Calculations on Ca2Cd5 [Ibam, #72] (gap: HSE06, wavelength: 193, period: 100, width: 30, height: 150) with an index that was given by hand (remark: with an index that was given by hand) yield a wire-grid extinction ratio (ER) at λ = 193 nm of -2.6 dB, a transmittance of the wire-grid polariser at a wavelength of 193 nm of 19 %, a film refractive index at 193 nm of 0.28 and a film extinction coefficient at 193 nm of 1.42.

With r2SCAN and r2SCAN+rVV10, we obtain for CdZnSe2 [P-4m2, #115] a refractive index n⊥ for polarisation normal to c of 2.546 and a n (E ∥ c) of 2.555.

With PBEsol+DMFT at 600 K with a fixed double counting, we obtain for LaYCo2C2 [Cm, #8] a relative DMFT spectral weight of the magnetic ions at the poorer gap edge (taken as 0 for no gap or a gap set by a wide band) of 0.00 %.

With r2SCAN, we obtain for the (110) face of Ca4YS5 [I4/mmm, #139] (top layer Ca4YS5, then Ca4YS5) a shift of the outer Ca atoms toward the vacuum, relative to the slab midplane of -0.06 Å, a shift of the outer S atoms toward the vacuum, relative to the slab midplane of 0.06 Å and a shift of the outer Y atoms toward the vacuum, relative to the slab midplane of -0.26 Å.

With r2SCAN, we obtain for TiCoCuIn [F-43m, #216] a lowest optical-branch frequency at the BZ center (negative for an imaginary mode) of 122.9 1/cm.

Calculations on n-type conduction in alpha-strontium metasilicate with HSE06+SOC yield a Seebeck coefficient S at T = 300 K and doping concentration 1e+18 cm⁻³ of -395 μV/K, a Seebeck coefficient S at T = 300 K and doping concentration 1e+19 cm⁻³ of -205 μV/K and a Seebeck coefficient S at T = 300 K and doping concentration 1e+20 cm⁻³ of -64 μV/K.

Calculations on Er3FeGe3 [Cmcm] with r2SCAN yield a shear modulus of elasticity of 60.4 GPa, an elastic modulus of 149 GPa, a Poisson's ratio ν of 0.23, a density ρ of 9.01 g/cm³, a bulk modulus under hydrostatic loading of 91.3 GPa and a universal anisotropy index A^U of 0.15.

Calculations on Ag2HgGeTe2Se2 [C2, #5] with r2SCAN+rVV10 yield a linear pressure coefficient of Eg of 174 meV/GPa, a computed dE_g/d ln V of -5.57 eV, a computed V(∂Eg^dir/∂V) of -5.57 eV and a bulk modulus under hydrostatic loading of 32.1 GPa.

Calculations on 121Sb Mössbauer spectroscopy of Ba6BiSb2Br3 [C2/m, #12] with r2SCAN+rVV10 yield an isomer shift (IS) at the Sb site relative to InSb of 1.16 mm/s, a Sb quadrupole coupling constant of -2.51 mm/s, a principal EFG component Vzz at the Sb site of 5.73 ×10²¹ V/m² and an electric field gradient asymmetry η at the antimony nucleus of 0.02.

Calculations on Fm-3m PbSe(100) on F-43m HoAuSn(100) with r2SCAN+rVV10 yield an ideal work of separation of 0.81 J/m² and a minimum interfacial distance of 2.65 Å.

Calculations on Ca4PtAu [P4/mmm] with r2SCAN yield a volume-specific absorption cross-section σ_abs/V of a small sphere in H₂O (400–700 nm) of 54 μm²/μm³ and a volume-specific absorption cross-section σ_abs/V of a small sphere in H₂O (700–1350 nm) of 5.7 μm²/μm³.

With r2SCAN, we obtain for Na2Rh3O6 [C2/m, #12] a μ_0M_s of 0.090 T and a spin polarisation at the Fermi level of -69 %.